| crystal | symmetry | method | magnetic moment [μB/atom] |
|---|---|---|---|
| Ga3 N2 O3 Sc1 | P63/mmc, #194 | HSE06 | 0.00 |
| NiPd5In2 | I4mm | r2SCAN | 0.00 |